First-principles data

monoclinic zirconium(IV) oxide (P21/c), Ta–Ga complex (Ta_Zr–Ga_Zr) / DFT-r2SCAN / lowest energy found relative to the nearest pair (charge 0, 4.56 Å apart) 0.21 eV
C4H14F6N2O6P2U2 (P21/c) / r2SCAN+rVV10 / elastic constant (C44) 14.1 GPa / elastic constant (C55) 27.0 GPa / elastic constant (C66) 24.7 GPa / elastic constant (C15) -16.3 GPa / elastic constant (C25) 2.0 GPa / elastic constant (C35) -14.3 GPa